DFT results

r²SCAN+rVV10 predicts that FrN4 [P6/mmm] has an energy above the ground-state hull of 0.0 meV/atom, a Fermi-level density of states of 0.43 per eV per atom, a Sommerfeld parameter γ from the bare DOS at EF of 5.05 mJ/(mol K²), a calculated density of 4.45 g cm⁻³ and a DFT+SOC formation energy of -0.209 eV/atom.